Simulation summary

Experiment gives BiSb (R-3m) a density of 8.392 g/cm³ (284.15 K, specific gravity of Bi-Sb alloy). According to rev-vdW-DF2, BiSb in R3m has a mass density of 8.17 g cm⁻³ and a DOS at EF of 0.04 per eV per atom.